HSE06 hybrid DFT predicts that MnVO4 in I41md has an electronic band gap at the HSE06 level of 1.39 eV. r2SCAN meta-GGA gives FeV₂S₆ in C2/m, No. 12 an atomic volume of 18.5 A^3/atom. DFT (PBEsol) gives Pd₃ZnIn₂ in P3̄m1, No. 164 (wavelength: 633, thickness: 10) a lowest plasma energy ħω_p over all polarisations of 7.74 eV, an intermediate principal plasma energy normalized to the largest of 0.99, an optical reflectance for 633 nm light of 69 %, a −ε′/ε″ (633 nm) of 1.62, a color coordinate L* of 71 and a color coordinate a* of 23. r2SCAN meta-GGA predicts that NiIrBe in I4mm (remark: the magnetic order is undecided) has a net magnetization of 0.27 μ_B/atom. r2SCAN meta-GGA predicts that ordered LuSe₀.₇₅S₀.₂₅ in R3̄m, No. 166 has a logarithmic average phonon frequency ω_log in r2SCAN of 8.8 meV, a defect-free London length λL with the r2SCAN functional of 60 nm, a ξ0 (clean limit, r2SCAN) of 287 nm, a relative width of the superconducting gap distribution on the Fermi surface (r2SCAN functional) of 65 % and an electron–phonon coupling constant times mean square phonon energy in r2SCAN of 98 meV². r2SCAN meta-GGA gives Sr₂CaF₆ in Immm, No. 71 (at 5 GPa) a calculated smallest direct gap of 8.152 eV. HSE06 with spin-orbit coupling gives PbHg2SeS2 in P1 a direct–fundamental bandgap difference ΔEg in HSE06 with SOC of 0.60 eV and a HSE06 VBM valley splitting of 59 meV. r²SCAN with independent particles and HSE06's gap, where absorption reaches 1 per μm predicts that BaLa₂ThO₆ in P3̄m1, No. 164 (gap: HSE06, wavelength: 589, thickness: 500) (remark: by direct transitions alone, 0.13 eV above the indirect gap) has an E(α = 1 μm⁻¹) of 4.67 eV.